Calculated properties

crystal  theory  remark  work of separation [J/m²]
face-centered cubic platinum(100)/cubic barium stannate (100)  r2SCAN+rVV10  this method failed a lab check: work of separation  2.00